At the GGA-PBE level, trigonal TaWCN in P3m1, No. 156 shows a cell volume V (4 atoms) of 43.22 Å³ and a volume per atom of 10.81 Å³. At the SevenNet-l3i5+D3(BJ) (machine-learned potential) level, cubic RbGaH₄ in F4̄3m, No. 216 shows a cell volume V (24 atoms) of 405.1 Å³. According to GGA-PBE, cubic MnLi in Pm3̄m, No. 221 (remark: not the ground state) has a cell volume V (Z = 1) of 29.48 Å³ and a volume per atom of 14.74 Å³. At the GGA-PBEsol level, tetragonal PtTiGeSi in P4mm, No. 99 shows a cell volume V of 60.05 Å³ and a number of atoms in the cell of 4. According to LDA, rhombohedral ZrSSe in R3m, No. 160 has a cell volume V (hexagonal axes) of 199.6 Å³ and a number of atoms in the cell of 9. At the PET-MAD-S 1.6 (machine-learned potential) level, Sn2Cd3Se4Te in I4mm shows a cell volume V of 516.2 Å³, a number of atoms in the cell of 20 and a volume per atom of 25.81 Å³. At the rigid-ion Morse (force field) level, rock-salt ZnO shows a cell volume V (8 atoms) of 72.43 Å³ and a volume per atom of 9.053 Å³. According to HSE03, tetragonal ZrNbIn in I4mm, No. 107 has a cell volume V of 124.5 Å³ and a number of formula units Z of 2. According to SevenNet-0 (machine-learned potential), tetragonal Y₂ScAlO₆ in P4/mmm, No. 123 has a cell volume V of 116.5 Å³ and a number of formula units Z of 1. At the r²SCAN level, monoclinic Li₃TlIn₂O₆ in C2/m, No. 12 shows a cell volume V of 270.0 Å³, a number of formula units Z of 2 and a volume per atom of 11.25 Å³. According to r²SCAN, Al in P-62m has a cell volume V of 146.6 Å³ and a number of atoms in the cell of 9. According to GGA-PBEsol, hexagonal KAt in P6₃/mmc, No. 194 has a cell volume V (Z = 2) of 232.8 Å³. According to WC, tetragonal ordered Sr₀.₅Ca₀.₅S in P4/mmm, No. 123 has a cell volume V of 98.76 Å³ and a number of atoms in the cell of 4. According to r²SCAN, hexagonal Ba₅Ga₅Sn in P6̄m2, No. 187 has a cell volume V (Z = 1) of 345.3 Å³. At the PET-OMAD-S (machine-learned potential) level, tetragonal BaMgTe₂ in P4/mmm, No. 123 shows a cell volume V of 141.4 Å³ and a number of atoms in the cell of 4. According to OFR2, sulvanite-type Cu₃NbSe₄ has a cell volume V (8 atoms) of 175.7 Å³. At the Stillinger-Weber (force field) level, rhombohedral Zn₂SeTe in R3m, No. 160 shows a cell volume V (hexagonal axes) of 307.7 Å³ and a number of formula units Z of 3. At the r²SCAN level, Y2FeO4 in I4/mmm (remark: doubtful) shows a cell volume V (Z = 2) of 169.2 Å³. According to r²SCAN, hexagonal LiMgHg in P6₃/mmc, No. 194 has a cell volume V of 112.8 Å³ and a number of formula units Z of 2. At the optB88-vdW level, monoclinic InSbSe₄ in C2/m, No. 12 shows a cell volume V (Z = 2) of 315.2 Å³ and a volume per atom of 26.26 Å³. At the r²SCAN level, tetragonal CoIn₆ in P4/mmm, No. 123 shows a cell volume V of 161.3 Å³ and a number of atoms in the cell of 7. According to r²SCAN, hexagonal Mg₁₅Cu in P6̄m2, No. 187 has a cell volume V of 344.2 Å³ and a number of formula units Z of 1. According to r²SCAN, orthorhombic ScRhO₃ in Ibca, No. 73 has a cell volume V of 909.6 Å³, a number of formula units Z of 16 and a volume per atom of 11.37 Å³. According to GGA-PBEsol, trigonal Al₂InB₃P₃Sb₃ in P31m, No. 157 has a cell volume V (12 atoms) of 239.9 Å³. At the r²SCAN level, L12 Fe₃Ga in Pm3̄m, No. 221 shows a cell volume V (4 atoms) of 48.28 Å³. At the r2SCAN+rVV10 level, BaPb2F6 in P-62m shows a cell volume V of 144.9 Å³, a number of formula units Z of 1 and a volume per atom of 16.10 Å³. At the r²SCAN level, tetragonal Li₄TaO₄ in I4/m, No. 87 shows a cell volume V of 190.1 Å³ and a number of formula units Z of 2. At the PET-MAD-S 1.6 (machine-learned potential) level, rhombohedral Ta₂W₃Mo₂ in R3̄m, No. 166 shows a cell volume V (hexagonal axes, Z = 3) of 344.1 Å³. According to r²SCAN, tetragonal LiCuGe in P4̄m2, No. 115 has a cell volume V (Z = 7) of 294.4 Å³ and a volume per atom of 14.02 Å³. According to r²SCAN, tetragonal CaLa₄Pt₄ in I4/m, No. 87 has a cell volume V (18 atoms) of 532.3 Å³. At the GGA-PBEsol level, monoclinic ScZr₂NbC₄ in P2/m, No. 10 shows a cell volume V of 96.60 Å³, a number of formula units Z of 1 and a volume per atom of 12.07 Å³. At the r²SCAN level, tetragonal NbGe₂ in I4/mmm, No. 139 shows a cell volume V (Z = 2) of 97.56 Å³ and a volume per atom of 16.26 Å³.